formula & space group & case & theory & remark & result \\
\hline
Cs4AgI3 & Cmmm, orthorhombic & - & r²SCAN & - & V/N 58.3 Å³/atom \\
Ca3Ni4Sn2 & C2/m, monoclinic & - & r²SCAN & - & product of resistivity and electron mean free path along the least favourable axis 48.6 ×10⁻¹⁶ Ω m² \\
KAl3As2S2 & I-4m2, tetragonal & - & r²SCAN+rVV10 & - & E_form -1.00 eV per atom \\
Pn-3m SiC2N4(100) on P-4m2 InGaP2(100) [zincblende (110)], fit 2 & - & - & r²SCAN+rVV10 & - & work of interfacial separation 0.791 J m⁻²; shortest nearest-neighbor distance across the interface 1.74 Å; interface dipole barrier 1.36 eV \\
AuV2S4(031) slab & Imm2, orthorhombic & outermost layer S, subsurface Au, S and V & r²SCAN & - & E_vac − E_F 5.55 eV \\
C15H19NO3 & P21, monoclinic & - & r²SCAN+rVV10 & - & electron effective mass for density of states calculations 13 m0; CB effective density of states at 300 K 1.1e+21 cm⁻³; splitting between the lowest and second-lowest conduction bands 0.00 eV; effective hole mass 49 m0; DOS effective mass m*_DOS (holes) 17 m0; effective DOS N_v (T = 300 K) 1.7e+21 cm⁻³ \\
K2NaSbS2Se2 & Fmm2, orthorhombic & - & MN15-L & doubtful & effective mass of electrons 0.83 m0 \\
Mn2PS6 & P-31m, trigonal & temp. 300 K & r²SCAN+rVV10 & - & median group speed of heat-carrying modes in the direction of best heat conduction 3.1 km s⁻¹; median τ of heat-carrying phonons along the κ_max direction 16 ps \\
Pd14AuIn & Amm2, orthorhombic & - & r²SCAN & - & product of resistivity and electron mean free path along the least favourable axis 15.8 ×10⁻¹⁶ Ω m²; current spin polarisation P 16 % \\
YAgSe2 & P212121 & (001) surface, 13.6 Å film & EV93 & - & CBM depth below vacuum 3.94 eV \\
Ni5Si3 & Cmmm & - & r²SCAN & - & Ni 3d orbital occupancy per atom 8.9; centre of gravity of the occupied Ni 3d states with respect to the Fermi energy -2.62 eV; Si 3p orbital occupancy per atom 3.0; centre of gravity of the occupied Si 3p states with respect to the Fermi energy -5.39 eV \\
BaMg4Ag & Pmma, orthorhombic & - & r²SCAN & - & avg. Bader charge (Ba) 1.05 e; avg. Bader charge (Mg) 0.64 e; avg. Bader charge (Ag) -3.61 e \\
C3H3LiMnO6 & P213, cubic & - & r²SCAN+U+rVV10 & - & mean Bader atomic volume of lithium 3.0 Å³; mean Bader atomic volume of manganese 10.2 Å³; mean Bader atomic volume of hydrogen 7.9 Å³; mean Bader atomic volume of carbon 6.5 Å³; mean Bader atomic volume of oxygen 15.9 Å³ \\
KAu(IO3)4 & P1, triclinic & - & r²SCAN & - & rigidity modulus 15.1 GPa; Young's modulus of elasticity 36.2 GPa; Poisson ratio 0.20; volumetric mass density 5.20 g/cm^3; B 18.9 GPa; A_U 1.3 \\
In3AlSn4 & Cmmm & - & AM05 & doubtful: it includes the strain energy of another functional's geometry & E_form 0.05 eV per atom \\
K3Ca2RhO6 & C2/m, monoclinic & - & r²SCAN shifted to the HSE06 gap & - & static index of refraction (electronic only) 2.27; high-frequency dielectric constant ε_∞ 5.14; birefringence Δn at long wavelengths 0.403; double refraction for 589 nm light 2.283; direct absorption onset at α = 1 μm⁻¹ 1.72 eV \\
La2RuIrGe4 & Amm2, orthorhombic & - & r²SCAN & - & Drude plasma energy ħΩ_p 4.14 eV; rms Fermi velocity ⟨v_F²⟩^(1/2) 4.94 ×10⁵ m/s; figure of merit ρ_0λ 15.2 ×10⁻¹⁶ Ω m²; smallest principal plasma frequency 2.41 eV; largest principal value of ω_p 4.92 eV; best-axis ρλ 10.8 ×10⁻¹⁶ Ω m² \\
MgMnIn4S8 & R3m & at 300 K & r²SCAN & - & median phonon mean free path for heat conduction 140 nm; median group velocity v_g of the heat carriers 2.8 km s⁻¹; median lifetime of heat-carrying phonons 45 ps \\
Ba3Hf2TiO9 & P-3m1, trigonal & CB electrons & HSE06 + SOC & - & maximum PF/τ at 300 K with a Seebeck coefficient of at least 100 μV/K in magnitude 20 ×10¹⁰ W/(m K² s) \\
FrBi2Cl7 & Cmmm, orthorhombic & - & r²SCAN+rVV10 & - & zz component of the Fr electric-field-gradient tensor in its principal axis system -9.56 ×10²¹ V/m²; (V_xx − V_yy)/V_zz at the Fr site 0.90; zz component of the Bi electric-field-gradient tensor in its principal axis system 11.3 ×10²¹ V/m²; (V_xx − V_yy)/V_zz at the Bi site 0.67; Bi NQCC (absolute value) 115 MHz; highest nuclear quadrupole resonance frequency of bismuth 18.4 MHz \\
Ga2AlSb3 & C222, orthorhombic & - & PET-MAD-S 1.6+D3(BJ) (machine-learned potential) & - & V/N 28.7 Å³/atom \\
orthorhombic silicon diselenide & Ibam, orthorhombic & phosphorus dopant on a silicon site (PSi) & HSE06 & - & (+1/0) CTL above the VBM 1.49 eV; donor ionization energy (+1/0) 1.21 eV; acceptor ionization energy (0/-1) 1.63 eV; (0/-1) CTL below the CBM 1.07 eV \\
BaZnP2O7 (barium zinc pyrophosphate) & P-1, triclinic & native zinc interstitial (Zn_i), at the allowed chemical potentials that minimize its formation energy & r²SCAN with HSE06 band edges & further charges may be stable & energy of formation for net charge +2 with the electron chemical potential at the VBM -4.01 eV; energy of formation for net charge 0 with the electron chemical potential at the VBM 3.77 eV \\
MgBi2 & Cmcm, orthorhombic & - & r²SCAN+rVV10 & - & 6s-projected local density of states at the Fermi level per eV per bismuth atom 0.025; 6p-projected local density of states at the Fermi level per eV per bismuth atom 0.67 \\